Simulation summary

- B2S3 (boron trisulfide) (P1): r2SCAN formation energy from the elements -0.47 eV/atom [observed: B2S3 (phase not stated): formation enthalpy = -240.6 kJ/mol (298 K)]
- Ca2IrO4 (I4/mmm): SevenNet-l3i5 (machine-learned potential) formation energy from the elements -1.90 eV/atom
- PbMg2ZnTe4 (Pmm2): MS1 formation energy from the elements -0.60 eV/atom
- K3Ag2Zr4F23 (P2_1/c): r2SCAN formation energy from the elements -3.40 eV/atom
- CaGd4O7 (P-1): r2SCAN formation energy from the elements -3.60 eV/atom
- TaIrCo2 (Amm2): MACE-MPA-0 (machine-learned potential) formation energy from the elements -0.36 eV/atom
- LaPdAgIn (R3m): r2SCAN formation energy from the elements -0.59 eV/atom
- Sc2CrN3 (I4/mmm): HSE06 (remark: not the ground state) formation energy from the elements -1.61 eV/atom
- C4H6Cl4N2Te (P-1): r2SCAN+rVV10 formation energy from the elements -0.25 eV/atom
- LiPb2BrCl4 (C2/m): r2SCAN+rVV10 formation energy from the elements -1.52 eV/atom
- Li4Cl2IBr (I-4): PET-OMAD-S+D3(BJ) (machine-learned potential) formation energy from the elements -1.76 eV/atom
- Sb2OSe2 (C2/m): r2SCAN+rVV10 formation energy from the elements -0.67 eV/atom
- half-Heusler HfCoSb (F-43m): MS2 formation energy from the elements -0.65 eV/atom
- Pt4Ag (I4/m): r2SCAN formation energy from the elements 0.02 eV/atom
- Hf2SiAs3 (P-4m2): r2SCAN formation energy from the elements -0.81 eV/atom
- TiNi5Ge (I4mm): r2SCAN formation energy from the elements -0.35 eV/atom